Calculated properties

According to DFT (r2SCAN), Zn2La5 in No. 72 has a nearest-neighbour La–Zn distance of 3.12 angstrom.

At the DFT (r2SCAN) level, Zn3Pd4Ti in No. 51 shows a Ti 3d partial density of states at the Fermi level per eV per Ti atom of 1.19, a Pd 4d partial density of states at the Fermi level per eV per Pd atom of 0.15 and a Zn 3d partial density of states at the Fermi level per eV per Zn atom of 0.006.

According to DFT (r2SCAN), TaKTeO6 in No. 163 has a mn* parallel to the (001) plane of 0.53 m₀.

At the DFT (r2SCAN) level, Ir5CoV6 in No. 12 shows an average atomic basin volume of vanadium from Bader analysis of 9.2 Å³, an average atomic basin volume of cobalt from Bader analysis of 12.8 Å³ and an average atomic basin volume of iridium from Bader analysis of 18.6 Å³.

According to DFT (r2SCAN), BiY6P3S2 in No. 12 has a bare Drude plasma energy of 3.87 eV, a lowest of the three principal unscreened plasma energies of 3.58 eV, a lowest plasmon excitation energy of 16.52 eV, a percentage of solar radiation absorbed by an opaque slab of 63 %, a daylight transmittance of a 10 nm film of 58 % and a hyperbolic window width of 0.00 eV.

At the r2SCAN+rVV10 level, Cr2Tl2TeSe6 in No. 12 shows a density of states effective mass for electrons of 0.57 m₀, an effective density of states at the conduction band edge at 300 K of 1.1e+19 cm^-3, an energy offset of the next same-spin conduction band of 0.02 eV, an exchange splitting between the conduction band minima of the two spin channels of 0.30 eV, a hole mass of 0.45 m₀ and a valence-band density-of-states effective mass of 0.45 m₀.

According to DFT (LDA), monoclinic tetrabromomethane in No. 15 (at 6 GPa) has a CBM effective mass of 1.55 m₀.

According to DFT (r2SCAN), SnGaY2 in No. 11 has a cell volume per atom of 25.7 Å³/atom.

At the r2SCAN+rVV10 level, C9H10HoNO9 in No. 2 shows an effective density of states in the valence band at 300 K of 1.7e+21 cm^-3 and an energy separation between the two highest valence bands of 0.09 eV.

According to hybrid DFT (HSE06), PtCs2C2 in No. 164 has a BTE-calculated κ_latt in the direction of easiest heat flow at 300 K (DFT-HSE06) of 15.59 W/m-K and an increase in lattice thermal conductivity on isotopic purification at 300 K (HSE06) of 0.5 %.

According to DFT (r2SCAN), Zr5CuZn4 in P4/mmm has a Zr 4d partial density of states at the Fermi level per eV per Zr atom of 1.00, a Cu 3d partial density of states at the Fermi level per eV per Cu atom of 0.32 and a Zn 3d partial density of states at the Fermi level per eV per Zn atom of 0.008.

According to AM05, Ag3Ti in No. 194 has a ΔHf of 0.11 eV per atom.

At the r2SCAN + spin-orbit coupling level, Ag3SiF7 in No. 8 (remark: The undoped crystal's own electrons and holes change the coefficient by 10 μV/K or more up to 10¹⁸ per cm³ at 900 K, and the second set's often at heavier doping and lower temperature too. Those values hang on the gap, and on giving electrons and holes the same relaxation time. r2SCAN usually makes a gap too narrow. HSE06 gives these bands a gap of 2.96 eV; The holes are so heavy that they may hop rather than move in bands, which the calculation assumes) shows an intrinsic σ/τ at 900 K of 0.00068 ×10¹⁸ per Ω m s.

At the hybrid DFT (HSE06) level, CdHg3Se2Te2 in No. 25 shows a calculated band gap Eg of 0.22 eV.

At the r2SCAN+rVV10 level, Cs3NaU2S6 in C2/m shows a sodium electric field gradient (Vzz) of 0.42 ×10²¹ V/m², an EFG asymmetry parameter η at the Na site of 0.39, a Na quadrupolar coupling magnitude of 1.05 MHz and a frequency of the uppermost Na NQR line of 0.539 MHz.

At the r2SCAN+rVV10 shifted to the HSE06 gap level, C7H15B10CoS2 in No. 2 shows a calculated absorption onset energy minus bandgap of 0.18 eV, an optical absorption edge at 10 μm⁻¹ (direct transitions only) of 2.68 eV, an α_dir(589 nm) of 0.00 per μm and a photovoltaic efficiency limit of a 0.5 μm film from direct optical transitions of 4.4 %.